Simulation summary

Q: What does r2SCAN meta-GGA give for WRuSi in Pnma, #62?
A: The cell volume (Z = 4) is 166.4 Å³.

Task: estimate the r2SCAN+rVV10 result for antiperovskite Fe₃RhN.
Answer: cell volume (5 atoms) 56.00 Å³ and volume per atom 11.20 Å³

Task: estimate the r2SCAN meta-GGA result for Sr₄CuO₆ in C2/c, #15.
Answer: cell volume 638.4 Å³ and number of formula units Z 4

Q: What does r2SCAN meta-GGA give for Sc3Mg5 in Cmmm?
A: The cell volume is 368.3 Å³ and the number of atoms in the cell is 16.

Q: What does r2SCAN meta-GGA give for Pb₂LaF₇ in Imm2, #44?
A: The cell volume (20 atoms) is 314.6 Å³.

Q: What does PET-OMAD-S (machine-learned potential) give for Ag₂Au₂Al in C2/m, #12?
A: The cell volume (10 atoms) is 163.8 Å³.

Q: What does r2SCAN-L give for CaNiO₂ in P4/mmm, #123?
A: The cell volume is 45.42 Å³, the number of atoms in the cell is 4 and the volume per atom is 11.36 Å³.

Q: What does r2SCAN+SOC give for HfGa₂Al₃ in P-4m2, #115?
A: The cell volume (Z = 1) is 106.4 Å³.

Task: estimate the r2SCAN meta-GGA result for MgTi₂CrPt₄ in I4/mmm, #139.
Answer: cell volume 242.9 Å³ and number of formula units Z 2

Q: What does HSE06 hybrid DFT give for Rb₂CuAuCl₆ in I4/mmm, #139?
A: The cell volume is 571.5 Å³ and the number of atoms in the cell is 20.

Task: estimate the r2SCAN meta-GGA result for Ga₂SiTe in I-42d, #122.
Answer: cell volume (16 atoms) 413.0 Å³

Q: What does DFT (PBEsol) give for Ge2SiN4 in Imma?
A: The cell volume is 262.3 Å³, the number of atoms in the cell is 28 and the volume per atom is 9.368 Å³.